According to LAK, HfNbB₄ (space group Pmmm, #47) (remark: doubtful: it includes the strain energy of another functional's geometry) has an enthalpy of mixing ΔH_mix from the P6/mmm end members HfB₂ and NbB₂ of -3.551 meV/atom.